Computed values

Q: What does r²SCAN+rVV10 give for HgTa4Se (Pmma)?
A: The conventional cell volume is 224.9 Å³, the number of formula units Z is 2 and the volume per atom is 18.74 Å³.

Task: estimate the r²SCAN+SOC result for Y2C (P6_3/mmc).
Answer: conventional cell volume 139.7 Å³ and number of atoms in the cell 6

Q: What does r²SCAN+rVV10 give for FeBeCl4 (Cmcm)?
A: The conventional cell volume (24 atoms) is 475.0 Å³.

Task: estimate the PBEsol result for AuAgSr2AsPO8 (Amm2).
Answer: conventional cell volume 404.8 Å³ and number of atoms in the cell 28

Q: What does PBE give for SnZrO4 (Pmn2_1)?
A: The conventional cell volume is 154.4 Å³, the number of atoms in the cell is 12 and the volume per atom is 12.87 Å³.

Q: What does r2SCAN give for Sn3Pd4La2Si (P-4m2)?
A: The conventional cell volume is 217.3 Å³, the number of formula units Z is 1 and the volume per atom is 21.73 Å³.

Task: estimate the r2SCAN result for Sc2GaN3 (Cmcm).
Answer: conventional cell volume (24 atoms) 303.8 Å³

Q: What does HSE06 give for Co2Na7O6 (C2/c)?
A: The conventional cell volume (60 atoms) is 859.8 Å³.

Task: estimate the PET-MAD-S 1.6+D3(BJ) (machine-learned potential) result for K2SBr6 (Fm-3m).
Answer: conventional cell volume 1061 Å³ and number of atoms in the cell 36

Q: What does PET-OMAD-S+D3(BJ) (machine-learned potential) give for C6N6O3 (P2_1)?
A: The conventional cell volume (Z = 2) is 391.3 Å³.

Q: What does LAK give for ordered Si0.5Ge0.5 (Pmma)?
A: The conventional cell volume (4 atoms) is 88.54 Å³.

Task: estimate the PBEsol result for face-centered cubic Pd.
Answer: conventional cell volume (4 atoms) 58.38 Å³